DFT results

tetragonal Al₂CO (No. 115), T = 600 K by DFT-r2SCAN -> cubic forces at classical thermal displacements percent of harmonic 19, four phonon percent of heat carrying phonons scattering 11, tunnelling percent of conductivity 2
hexagonal CsNiBr₃ (No. 194) by r2SCAN+U+rVV10 -> mean phonon frequency (Cs) 52 cm-1, mean phonon frequency (Ni) 156 cm-1, mean phonon frequency (Br) 106 cm-1
baddeleyite-type HfO₂, Ba-on-Hf substitution by DFT-HSE06 -> net spin moment (charge -2) 0 μB
orthorhombic CuGa₂Al₅(010) surface (No. 63), slab: large by DFT-r2SCAN -> adsorption energy of F by r2SCAN -0.52 eV
trigonal HfNiCuAl (No. 164) by DFT-HSE06 -> density of states within about 0.2 eV of the Fermi level 0.357 states/eV per atom
orthorhombic Cu₂NiF₅ (No. 63) by r2SCAN+U (remark: may be too low, without LO-TO splitting) -> highest phonon frequency 505 cm-1
monoclinic C₂HO₂Br₃ (No. 15) by r2SCAN+rVV10 -> nearest neighbours (H–O) 1.01 Å, nearest neighbours (C–O) 1.22 Å, nearest neighbours (C–C) 1.54 Å, nearest neighbours (C–Br) 1.94 Å
cubic Ca₁₆Si₁₇N₃₄ (No. 216) by DFT-r2SCAN -> states at the Fermi level per eV per atom of its element (Ca 3d) 0.081, states at the Fermi level per eV per atom of its element (Si 3p) 0.007, states at the Fermi level per eV per atom of its element (N 2p) 0.37
orthorhombic Na₂LuMoO₄(PO₄) (No. 73), O monovacancy, 16f site at (0.24, 0.01, 0.57) by r2SCAN with HSE06 band edges (remark: further charges may be stable) -> transition level above valence band (+2/0) 3.58 eV, transition level below conduction band (+2/0) 2.13 eV
orthorhombic V₆WRu₅ (No. 65) by r2SCAN + SOC -> spin magnetisation 0.22 T
tetragonal PrMn₄Al₈(110) surface (No. 139), terminated by half a plane of PrMn₂ over 2 Al by DFT-r2SCAN (remark: 4f moments left out) -> moment within spheres of topmost atoms (Mn) 3.88 μB
rhombohedral Ag₃Cu₂NiSn₂ (No. 160), at a pressure of 8 GPa by DFT-PBEsol -> volume 15.0 Å³/atom
TiHf2 (Cmmm) by DFT-HSE06 -> lowest optical phonon at the zone centre (negative if imaginary) -121.1 cm⁻¹
rhombohedral Tl₂SrSnCl₆ (No. 146) by r2SCAN+rVV10 -> energy above hull 69 meV/atom, cohesive energy 3.47 eV/atom, density 4.38 g/cm³, formation energy with spin-orbit coupling -1.635 eV/atom
tetragonal Pt₆GaSn (No. 121) by DFT-r2SCAN -> elastic constant (C11) 328 GPa, elastic constant (C12) 159 GPa, elastic constant (C13) 179 GPa, elastic constant (C33) 295 GPa, elastic constant (C44) 79.9 GPa, elastic constant (C66) 57.9 GPa
trigonal Ni₉Ge₂Si (No. 164) by DFT-r2SCAN -> density 8.98 g/cm³, energy above competing phases 3 meV/atom, cohesive energy 4.83 eV/atom, states at Fermi level 0.52 per eV per atom
TaCu2 (P6/mmm) by DFT-r2SCAN -> net moment 0.00 μB/atom
Rb3CaMn2F9 (P-3m1) by r2SCAN+U -> mean Bader charge (Rb) 0.90 e, mean Bader charge (Ca) 1.66 e, mean Bader charge (Mn) 1.64 e, mean Bader charge (F) -0.85 e
tetragonal Pd₂CuBi (No. 123) by DFT-r2SCAN -> states at the Fermi level 0.33 per eV per atom
Co2Mn0.75Ta0.25Al (Fm-3m), random alloy by DFT-r2SCAN -> mean sizes of spin moments in atomic spheres (Co) 0.85 μB, mean sizes of spin moments in atomic spheres (Mn) 3.06 μB, mean sizes of spin moments in atomic spheres (Ta) 0.22 μB, mean sizes of spin moments in atomic spheres (Al) 0.08 μB
tetragonal Ca₂Pt₄Al₃Si (No. 115) by DFT-r2SCAN -> absorption of a small sphere in water (400 to 700 nm) 24 μm²/μm³, absorption of a small sphere in water (700 to 1350 nm) 3.7 μm²/μm³
tetragonal SrMgAu₂Ga (No. 119) by DFT-r2SCAN -> interband ε2 (3 eV) 6.7, interband ε2 (5 eV) 4.8
tetragonal AgCuCdSiS₄ (No. 82) by DFT-r2SCAN -> distance to the next valence band 0.00 eV
tetragonal BeCdGe₂As₄ (No. 82), mobile holes (h⁺) by r2SCAN + SOC (remark: The undoped crystal's own electrons and holes change the coefficient by 10 μV/K or more up to 10¹⁸ per cm³ at 600 K and up to 10¹⁹ at 900 K, and the second set's often at heavier doping and lower temperature too. Those values hang on the gap, and on giving electrons and holes the same relaxation time. r2SCAN usually makes a gap too narrow. HSE06 gives these bands a gap of 0.91 eV) -> highest power factor over relaxation time (with a coefficient of at least 100 microvolt per K, 300 K) 6.5 ×10¹⁰ W/(m K² s), highest power factor over relaxation time (with a coefficient of at least 100 microvolt per K, 600 K) 30 ×10¹⁰ W/(m K² s)
YPd₃(100)/BaH₂(100) interface by r2SCAN+rVV10 with HSE06 band edges (remark: this method failed a lab check: a barrier's change between two metals on one substrate) -> electron barrier 1.10 eV, hole barrier 2.79 eV
monoclinic FeAuSb₄ (No. 10) by PET-OMat-S (machine-learned potential) -> volume 23.7 Å³/atom
hexagonal Li₂Ba₂SbAs (No. 187), Ba monovacancy, in the growth limit that most favours this defect by r2SCAN+rVV10 with HSE06 band edges (remark: further charges may be stable) -> formation energy with Fermi level at valence band top (charge -1) 2.08 eV, formation energy with Fermi level at valence band top (charge -2) 2.56 eV
monoclinic C₁₀H₁₈N₂O₆Zn₂ (No. 14) by r2SCAN+rVV10 -> bulk modulus 28 GPa
cubic FePt₁₂O₁₆ (No. 202) by r2SCAN+U -> bulk modulus 232 GPa
Lu6WO12 (R-3) by DFT-r2SCAN -> shear modulus 75.4 GPa, Young's modulus 196 GPa, Poisson ratio 0.30, density 9.76 g/cm³, hydrostatic bulk modulus 165 GPa, universal anisotropy index 0.37
cubic Cd₃ZnS₄ (No. 215) by DFT-r2SCAN -> elastic constant (C11) 79.9 GPa, elastic constant (C12) 56.7 GPa, elastic constant (C44) 29.7 GPa
monoclinic Sr₂SnSe₃ (No. 15) by DFT-HSE06 -> calculated band gap 2.16 eV